Computed values

Calculations on Sc6SbAs3S2 [C2/m] with r²SCAN yield a field gradient Vzz (Sb) of -1.44 ×10²¹ V/m², a field gradient's asymmetry (Sb) of 0.12, a quadrupole coupling size (Sb) of 18.9 MHz, a highest NQR line (Sb) of 5.65 MHz, a field gradient Vzz (S) of 0.63 ×10²¹ V/m² and a field gradient's asymmetry (S) of 0.87. With PBE0, we obtain for ErPdSb [F-43m] an elastic constant C33 of 158 GPa, an elastic constant C44 of 56.6 GPa and an elastic constant C66 of 56.6 GPa. Calculations on C11H9BrN2O2 [P-1] with HSE06 yield a theoretical least direct gap of 3.91 eV and a theoretical band gap with spin-orbit coupling of 3.91 eV. With r²SCAN, we obtain for KScH2As2O8 [C2/c] a rms displacement along one axis at 0 K (K) of 0.070 Å, a rms displacement along one axis at 0 K (Sc) of 0.042 Å, a rms displacement along one axis at 0 K (H) of 0.134 Å, a rms displacement along one axis at 0 K (As) of 0.039 Å and a rms displacement along one axis at 0 K (O) of 0.066 Å. Calculations on Tl5AsS4 [C2/m] with r2SCAN+rVV10 yield an energy above hull of 85 meV/atom, a cohesive energy of 3.03 eV/atom, a density of 7.63 g/cm³ and a formation energy with spin-orbit coupling of -0.262 eV/atom. With r2SCAN+rVV10, we obtain for La2NICl2 [C2/m] an electron effective mass of 3.90 electron masses. With LDA, we obtain for BaInO6I [P312] (remark: doubtful) a hole mass (harmonic mean over directions) of 5.492 m_e. With r²SCAN, we obtain for chalcopyrite silver indium telluride an electron-phonon coupling λ with 0.1 holes per atom in r2SCAN of 0.26, a logarithmic mean energy of the phonons that couple with 0.1 holes per atom in r2SCAN of 5.5 meV, a superconducting temperature by anisotropic theory with 0.1 holes per atom in r2SCAN of 0.0 K and a superconducting temperature with 0.1 holes per atom in r2SCAN of 0.0 K. With r²SCAN, we obtain for indium antimonate [P21/c] (temperature: 300 K) a cubic forces at classical thermal displacements percent of harmonic of 13, a four phonon percent of heat carrying phonons scattering of 4 and a tunnelling percent of conductivity of 1. With r2SCAN shifted to the HSE06 gap, we obtain for LiBa2AlO4 [P21/m] a refractive index at long wavelengths of 1.82, an electronic permittivity of 3.30, a refractive index at 589 nm of 1.84, a birefringence at long wavelengths of 0.036, a birefringence at 589 nm of 0.039 and a Abbe number of 43. Calculations on orthorhombic MgGeN2 [Pna21] with r2SCAN+rVV10 yield a volume of 11.7 Å³ per atom. Calculations on MgTi2V2N5 [C2/m] with r²SCAN yield a theoretical band gap of 0.00 eV.